The 119Sn Mössbauer spectrum of MnSn2SbSe5 in Cmc21 was studied in r2SCAN+rVV10, where its average Mössbauer isomer shift (IS) referenced to CaSnO₃ or SnO₂ equals 3.49 mm/s.
Within r2SCAN+rVV10, chalcopyrite beryllium silicon nitride is found to have a magnetic moment of 0.00 μB per atom.
hexagonal Au₄Ge₂Zr₃ in P6̄2m was studied in r2SCAN, where its ε_2 at 0.5 eV excluding the intraband (Drude) term equals 41, its ε_2 at 0.75 eV excluding the intraband (Drude) term equals 24, its ε_2 at 1 eV excluding the intraband (Drude) term equals 18, its ε_2 at 1.25 eV excluding the intraband (Drude) term equals 20, its ε_2 at 1.5 eV excluding the intraband (Drude) term equals 21 and its ε_2 at 2 eV excluding the intraband (Drude) term equals 21.
Within r2SCAN+rVV10, C6H4N2O4 in P21/c is found to have a valence-band separation E_v1 − E_v2 of 0.00 eV.
Within r2SCAN+rVV10, Ba2ZnS3 in Pnma (at 600 K) is found to have a median heat-carrier MFP of 16 nm, a median group velocity v_g of the heat carriers of 2.2 km s⁻¹ and a median lifetime of heat-carrying phonons of 6.4 ps.
Within r2SCAN, the tetragonal Cd₂CuGaSe₄ (101) surface in I4̄2m is found to have a surface energy of 0.42 J/m².
The (F_C + Vac_C) complex in 4H-silicon carbide was studied in r2SCAN, where its binding energy E_b ((F_C–Vac_C)••• formed from F_C• + Vac_C••, > 0 is attractive) equals 0.38 eV, its binding energy E_b ((F_C–Vac_C)•• formed from F_C• + Vac_C•, > 0 is attractive) equals 1.06 eV, its binding energy E_b ((F_C–Vac_C)• formed from F_C• + Vac_C×, > 0 is attractive) equals 1.61 eV, its binding energy E_b ((F_C–Vac_C)× formed from F_C• + Vac_C′, > 0 is attractive) equals 2.21 eV and its binding energy E_b ((F_C–Vac_C)′ formed from F_C• + Vac_C′′, > 0 is attractive) equals 2.73 eV.
monoclinic AgF₆Pt in C2/m was studied in r2SCAN, where its m_h* (16° from a) equals 2.2 mₑ, its hole mass along the b-axis equals 6.1 mₑ and its hole effective mass at 16° from the normal to the ab plane equals 9.6 mₑ.
Sn4BiAs2 in P1 was studied in v2-sregTM, where its density of states within about 0.4 eV of the Fermi energy equals 0.273 states/eV per atom.
Within r2SCAN, Hf_Ta× (site 5 of 5) in monoclinic C₈HfTa₇ in P2/m (32-site supercell, all Δμ = 0 relative to the elemental phases) is found to have a formation energy of -0.94 eV.
Within HSE06, trigonal AtBaFeO₆ in P312 is found to have a highest Fe on-site moment magnitude within atom-centered spheres of 4.05 Bohr magnetons.
Within LDA, monoclinic FPS₃ in Pc (+1.2% biaxial strain parallel to (100)) is found to have an effective mass of electrons of 1.74 mₑ.
A random alloy of Cu2Si0.25Ge0.75Se3 in Cc was studied in r2SCAN, where its ΔE_mix equals 0.3 meV/atom, its enthalpic interaction parameter equals 0.008 eV per shared site, its crystal density equals 5.52 g/cm3 and its relative volume of mixing ΔV_mix/V_Vegard equals 0.0 %.
Within r2SCAN, the trigonal OPb₂Ti₆ (101̄1) surface in P3̄m1 (terminated by a half layer of Pb over Ti and, on the other side, terminated by a half layer of Pb over 2 Ti) is found to have an avg. surface energy γ_s of 1.63 J/m² and a mean surface stress (f_xx + f_yy)/2 (tension positive) of 1.5 N/m.
Within r2SCAN, hexagonal Cu₉Mg₂Y in P6₃/mmc is found to have a pressure coefficient of the highest-frequency mode of 6.0 cm-1/GPa, a −d ln ω_max/d ln V of 2.24, a lowest mode Grüneisen parameter γ_i, excluding modes below 50 cm-1 of 0.3 and an incompressibility of 112 GPa.
Holes in AuTeI in P21/c was studied in r2SCAN + spin-orbit coupling (remark: The undoped crystal's own electrons and holes change the coefficient by 10 μV/K or more up to 10¹⁸ per cm³ at 600 K and up to 10¹⁹ at 900 K, and the second set's often at heavier doping and lower temperature too. Those values hang on the gap, and on giving electrons and holes the same relaxation time. r2SCAN usually makes a gap too narrow. HSE06 gives these bands a gap of 1.15 eV), where its (PF/τ)_max (300 K) equals 7.5 ×10¹⁰ W/(m K² s), its (PF/τ)_max (600 K) equals 18 ×10¹⁰ W/(m K² s) and its (PF/τ)_max (900 K) equals 23 ×10¹⁰ W/(m K² s).
Within evGW0@r2SCAN, orthorhombic Hf₃O₈Ti in Cmmm is found to have a calculated E_gap of 3.62 eV.
Within r2SCAN+rVV10 shifted to the HSE06 gap, triclinic C₁₁H₆O₄ in P1̄ is found to have a RI at 589 nm (vibration direction 36° from b) of 1.53, a refractive index (589 nm, 52° from c) of 2.06 and a principal refractive index at 589 nm (14° from a) of 2.19.
Within DD-RSH-CAM, Si_Al in orthorhombic AlAuTe₂ in Ibam is found to have a (0/+) thermodynamic transition level above the valence band edge of 1.35 eV, a donor ionization energy (0/+) of 0.26 eV, an acceptor ionization energy (−/0) of 1.61 eV and a (−/0) thermodynamic transition level below the conduction band edge of 0.00 eV.
A two-dimensional structure of triclinic HHgI in P1 (number of layers: 2) was studied in rev-vdW-DF2, where its conduction band minimum below the vacuum level equals 4.59 eV.
C4N5Se3 in P-1 was studied in PET-OMat-S (machine-learned potential) (remark: doubtful: it includes the strain energy of another functional's geometry), where its E_form equals 0.46 eV/atom.
Within r2SCAN+rVV10, BaAl2Br8 in P2/c is found to have a m*_e (∥ layers) of 0.40 mₑ, a m_e* (DOS) of 0.50 mₑ, a CB effective density of states at room temperature of 8.9e+18 cm^-3, a CB1–CB2 separation of 0.46 eV, a m_h of 3.1 mₑ and an in-plane hole effective mass of 2.2 mₑ.
Within rSCAN, BaPbTaNbO6 in F-43m (remark: doubtful: it includes the strain energy of another functional's geometry) is found to have an E_form of -2.72 eV/atom.
Within r2SCAN, tetragonal Al₂Cu₂Sc in I4/mmm is found to have a spectral position of the reflectivity minimum of 470 nm and a reflectance at the dip of 49 %.
Within PBEsol, monoclinic AuNiS₂ in P2/c is found to have a Ni-site bond length averaged over the 6 nearest neighbours of 2.266 Å.
Within r2SCAN+rVV10, RbBaUSe4 in I4mm is found to have a magnitude of the U spin magnetic moment with spin-orbit coupling of 1.17 Bohr magnetons.
Within r2SCAN, orthorhombic PRuTa in Pnma is found to have a mean atomic volume of 13.9 Å³ per atom.
Within the study of a defect (r2SCAN+rVV10, along one configuration coordinate), B_C in hexachlorobenzene (C₆Cl₆) is found to have an acceptor-related photoluminescence bandwidth (room temperature) of 0.32 eV and a total Huang-Rhys (HR) factor of the defect centre of 1.3.
Within r2SCAN + spin-orbit coupling, positive charge carriers (holes) in cubic Ag₃P₆Si₃Sn₂ in I4̄3m (remark: The undoped crystal's own electrons and holes change the coefficient by 10 μV/K or more up to 10¹⁸ per cm³ at 300 K, up to 10¹⁹ at 600 K and up to 10²⁰ at 900 K, and the second set's often at heavier doping and lower temperature too. Those values, of which some even have their sign reversed, hang on the gap, and on giving electrons and holes the same relaxation time. r2SCAN usually makes a gap too narrow. HSE06 gives these bands a gap of 0.49 eV) is found to have a S at carrier concentration 1e+18 cm⁻³ and T = 600 K of -19 μV K⁻¹, a S at carrier concentration 1e+19 cm⁻³ and T = 600 K of 176 μV K⁻¹, a S at carrier concentration 1e+20 cm⁻³ and T = 600 K of 286 μV K⁻¹ and a S at carrier concentration 1e+21 cm⁻³ and T = 600 K of 78 μV K⁻¹.
Within MACE-MPA-0 (machine-learned potential), rhombohedral Ba₂IO₆Tl in R3̄ is found to have a minimum optical phonon frequency ω_min at the Γ point (imaginary modes negative) of 57.45 1/cm.
monoclinic NbPtTaTe₆ in Cm was studied in HSE06 (remark: doubtful: it includes the strain energy of another functional's geometry), where its E_form equals -0.50 eV/atom.
Within r2SCAN, the monoclinic Hf₃Si₄Zr₂ (102) surface in P2₁/c is found to have a work function Φ of 3.90 eV.